Computed values

tetragonal lithium metaborate, hydrogen in an interstitial position, defect formation energy minimized over growth conditions by r2SCAN with HSE06 band edges → defect formation enthalpy with the Fermi energy at midgap 3.19 eV
L10 PdAu in P4/mmm by DFT (r2SCAN) → cell volume per atom 16.2 Å³/atom
beta-Mn₃Al₉Si, dilute Mg dopant by DFT (r2SCAN) (remark: it replaces Al) → dissolution enthalpy under solute-saturated conditions 0.37 eV, volume change of the host lattice 4.8 Å³ per solute atom
3R-MoSSe in R3m, No. 160, +0.75% biaxial strain parallel to (0001) by HSE06+D3(BJ) → calculated smallest direct gap 1.944 eV
Ca₂HfO₄ in Pbam, No. 55, conduction electrons by r2SCAN with spin–orbit coupling → S at carrier concentration 1e+18 cm⁻³ and T = 900 K -608 uV/K, S at carrier concentration 1e+19 cm⁻³ and T = 900 K -411 uV/K, S at carrier concentration 1e+20 cm⁻³ and T = 900 K -222 uV/K, S at carrier concentration 1e+21 cm⁻³ and T = 900 K -82 uV/K
YHSe₂ in P2₁/m, No. 11 by rVV10 → cell volume per atom 24.4 Å³/atom
InAl₇N₅AsP₂ in Pm, No. 6, -1% uniaxial strain parallel to [010] by hybrid DFT (HSE06) → calculated smallest direct gap 0.268 eV
BeCd₃Se₂Te₂ in Cmm2, No. 35 by DFT (r2SCAN) → G_VRH 19.11 GPa, E_VRH 50.89 GPa, Poisson's ratio (Voigt–Reuss–Hill average) 0.331, longitudinal wave speed cL in a polycrystal 3.701 km/s, transverse acoustic velocity vT in polycrystalline form 1.860 km/s
CaMg₂SbAs in P3m1, No. 156 by r2SCAN and r2SCAN+rVV10 (remark: signs depend on the cell's orientation) → linear electro-optic coefficient r33 1.28 pm/V, linear electro-optic coefficient r22 -0.61 pm/V, linear electro-optic coefficient r51 0.49 pm/V, linear electro-optic coefficient r13 0.40 pm/V
TaCr₂/6H-SiC(0001) interface by r2SCAN with HSE06 band edges (remark: this method failed its lab check) → n-type SBH 0.94 eV, p-type SBH 1.97 eV
ordered CdTe₀.₇₅S₀.₂₅(010) in Pmn2₁, No. 31, terminated by Cd over Te, from the bulk band edges by hybrid DFT (HSE06) → CBM depth below vacuum 4.27 eV
Ta₅W in P3̄m1, No. 164, pressure: 4 GPa by DFT (PBEsol) → lowest ω_opt(Γ) (< 0 if imaginary) 106.9 1/cm
La₂NiSb in Pnma, No. 62 by r2SCAN+rVV10 → average net Bader charge per La atom 1.25 e, average net Bader charge per Ni atom -0.91 e, average net Bader charge per Sb atom -1.59 e
MgTi2O5 in C2/c by DFT (r2SCAN) → VB1–VB2 splitting 0.00 eV
AlScLaOx glass (Al:Sc:La = 80:12:8) by r2SCAN+rVV10 (remark: a learned potential made the glass) → density 3.480 g cm⁻³, E-modulus 127.524 GPa, mean cation coordination number 4.762, average bond distance 1.922 Å, energy of formation -3.339 eV per atom
MgZrN₂ in I4₁/amd, No. 141 by HSE06 with spin–orbit coupling → undoped electrical conductivity over relaxation time along the a axis at 900 K 0.00052 ×10¹⁸ per Ω m s, relaxation-time-normalized electrical conductivity of the undoped crystal parallel to the c axis at 900 K 0.00016 ×10¹⁸ per Ω m s